Calculated properties

Task: estimate the r2SCAN result for Tl5Pt3K2 (P6/mmm, #191).
Answer: unit cell volume (Z = 1) 362.3 Å³

Q: What does PBEsol give for A15 AuNb3?
A: The unit cell volume is 138.2 Å³, the number of formula units Z is 2 and the volume per atom is 17.28 Å³.

Task: estimate the HSE06+D3 result for Ca5Cd4O9HF (P-3m1, #164).
Answer: unit cell volume 502.8 Å³ and number of atoms in the cell 40

Task: estimate the SevenNet-0 (machine-learned potential) result for Sr2Sc3InO8 (Cm).
Answer: unit cell volume (Z = 2) 368.3 Å³

Task: estimate the revPBE result for fcc Ir.
Answer: unit cell volume (4 atoms) 58.59 Å³

Q: What does PET-OMat-S (machine-learned potential) give for β-TaNO (P21/c)?
A: The unit cell volume (12 atoms) is 130.5 Å³.

Q: What does PBEsol give for BeKSb (P-6m2, #187)?
A: The unit cell volume (Z = 1) is 80.43 Å³.

Q: What does PET-OMat-S (machine-learned potential) give for Nb5ZrCN5 (P3m1, #156)?
A: The unit cell volume is 134.4 Å³ and the number of atoms in the cell is 12.